Computed values

r²SCAN+rVV10 run on defect chalcopyrite mercury gallium telluride in I-4, tetragonal finished: ΔE_f = -0.35 eV/atom
r²SCAN+U run on triclinic Co2F5 in P-1, triclinic finished: net magnetization = 0.14 μB/atom
GW (G0W0@r²SCAN) run on monoclinic CdH4O2Br2 in C2/m, monoclinic, with the lattice vectors of MgH4O2Br2 finished: calculated minimum direct band gap = 6.043 eV
MN15 run on Ba2LaTaO6 in C2/m, S substituting for O (4-fold site), 4.17% S finished: calculated largest eigenvalue gap in the neighborhood of the Fermi level = 5.833 eV, calculated HOMO-LUMO energy gap ΔE_HL = 5.833 eV
r2SCAN run on Ba4CaMg3 in Pmmm finished: ΔE_hull = 54 meV per atom, cohesive energy = 1.93 eV/atom, theoretical density = 3.07 g cm⁻³
r2SCAN run on monoclinic ZnRu2La2 in C2/c, monoclinic finished: plasma frequency = 2.00 eV, rms electron group velocity at E_F = 3.02 ×10⁵ m/s, product of resistivity and mean free path = 41.0 ×10⁻¹⁶ Ω m², smallest principal plasma frequency = 1.71 eV, maximum plasma frequency = 2.33 eV, resistivity–mean free path product along the best axis = 30.2 ×10⁻¹⁶ Ω m²
r2SCAN run on tetragonal Ir2CrMg in P4/mmm, tetragonal finished: DOS(E_F) (with SOC) = 0.27 per eV per atom, cohesive energy including spin-orbit coupling = 4.79 eV/atom
r2SCAN run on Y2ScZrP4 in P2/m finished: ε_2^inter(0.5 eV) = 1.2, ε_2^inter(0.75 eV) = 1.8, ε_2^inter(1 eV) = 3.5, ε_2^inter(1.25 eV) = 5.9, ε_2^inter(1.5 eV) = 6.8, ε_2^inter(2 eV) = 9.0
r²SCAN+rVV10 run on monoclinic TiRhTe4 in C2/m, monoclinic (remark: metallic, and in good metals electrons carry most of the heat) finished: bulk/shear modulus ratio = 2.05, v_l = 2.73 km/s, transverse acoustic velocity = 1.48 km/s, average sound velocity = 1.65 km/s, T_Debye = 165 K, glass limit of κ_lat = 0.35 W m⁻¹ K⁻¹
r²SCAN+rVV10 with HSE06 band edges run on rhombohedral SrZrN2(10-14) covered by cubic lithium sulfide (110) finished: VBO (Li2S relative to SrZrN2) = -1.78 eV, CBO (Li2S relative to SrZrN2) = 1.40 eV
r2SCAN run on monoclinic Li2GaAlSi2O8·2H2O in P2_1, monoclinic finished: electric field gradient V_zz at Ga = -2.40 ×10²¹ V/m², gallium electric field gradient (EFG) asymmetry parameter = 0.35, magnitude of e²qQ/h at the Ga site = 9.92 MHz, highest nuclear quadrupole resonance frequency of gallium = 5.06 MHz, electric field gradient V_zz at Al = -0.72 ×10²¹ V/m², aluminum electric field gradient (EFG) asymmetry parameter = 0.38
BLYP run on triclinic manganese hexafluorotitanate in P-1, triclinic, biaxial ε_∥ = -1%, (010) plane finished: calculated energy gap = 1.22 eV
r2SCAN run on hexagonal Hf3NaN4 in P6_3mc, hexagonal finished: incompressibility = 165 GPa
r2SCAN run on LaZr5 in P-6m2 finished: ΔE_f = 0.10 eV/atom
r2SCAN run on tetragonal Ti2Zr2Y in P4/mbm, tetragonal finished: partial DOS of Y 4d states at E_F per eV and Y atom = 0.56, partial DOS of Zr 4d states at E_F per eV and Zr atom = 1.00, partial DOS of Ti 3d states at E_F per eV and Ti atom = 0.93
r²SCAN+rVV10 shifted to the HSE06 gap run on triclinic PbAg2F6 in P-1, triclinic finished: index of refraction at 589 nm along a principal axis tilted 9° from b = 1.71, refractive index at 589 nm nearly normal to the ab plane = 2.49, refractive index at 589 nm for light polarized at 3° to a = 4.20
r2SCAN run on hexagonal MoTiN2 in P6_3/mmc, hexagonal, temperature: 300 (remark: without scattering by electrons; metallic, and in good metals electrons carry most of the heat; the lattice part leaves out scattering by electrons, so may be too high) finished: phonon thermal conductivity κ_ph in the direction where it is highest, from the Boltzmann equation with r2SCAN at 300 K = 51.97 W m⁻¹ K⁻¹, isotopically pure average lattice thermal conductivity at 300 K (r2SCAN, BTE) = 50.58 W m⁻¹ K⁻¹, phononic thermal conductivity κ_ph parallel to the crystallographic a axis at 300 K from the BTE at the r2SCAN level = 51.97 W m⁻¹ K⁻¹, component of the lattice thermal conductivity tensor along b at 300 K (DFT-r2SCAN, BTE) = 51.97 W m⁻¹ K⁻¹, κ_L,c(300 K) from DFT (r2SCAN) + phonon BTE = 33.77 W m⁻¹ K⁻¹
r²SCAN+rVV10 shifted to the HSE06 gap run on trigonal TaUKS6 in P312, trigonal finished: calculated blueshift of the absorption onset from the bandgap = 0.14 eV, direct absorption onset at α = 10 μm⁻¹ = 2.30 eV, direct optical absorption coefficient α at λ = 589 nm = 2.6 per μm, maximum theoretical PV efficiency for a 0.5-micrometer-thick absorber (direct absorption only) = 23.0 %
r2SCAN run on hexagonal SnAg4Sc in P6/mmm, hexagonal finished: real part ε_1 of the complex permittivity for 633 nm light = -7.1, imaginary part of the relative permittivity at 633 nm = 15
r2SCAN run on tetragonal Cd4LaBa3 in P4/mmm, tetragonal finished: average volume per atom = 35.8 Å^3/atom
r²SCAN with HSE06 band edges run on PbB4O7 in Pmn21, O vacancy, site 2a at 0 0.76 0.39, in the growth that favours it most (remark: further charges may be stable) finished: energy of formation for net charge +2 with the electron chemical potential at the VBM = -3.89 eV, energy of formation for net charge +1 with the electron chemical potential at the VBM = 0.06 eV, energy of formation for net charge 0 with the electron chemical potential at the VBM = 3.30 eV
r2SCAN run on hexagonal SnRbIO6 in P6_322, hexagonal, 300 K finished: median heat-carrier MFP = 21 nm, median phonon group velocity (heat-carrying modes) = 2.4 km/s, median τ_ph (heat carriers) = 10 ps
r²SCAN+rVV10 run on SrBi2Sb in P4/mmm finished: ε_2^inter(3 eV) = 6.5, ε_2^inter(5 eV) = 4.3
r2SCAN run on orthorhombic calcium titanate in Imma, orthorhombic (remark: has imaginary modes) finished: ion-clamped dielectric constant = 5.63, refractive index = 2.37, linear birefringence = 0.012, reflectivity below the band gap = 0.166, optical polarizability = 8.11 Å³ per formula unit, highest infrared-active longitudinal optical mode frequency = 799 1/cm; vs experiment: CaTiO3 (Pnma): electronic permittivity 6 (300 K), refractive index 2.35 (average index); CaTiO3 (perovskite, Pnma): size of the birefringence 0.017 (at 589 nm)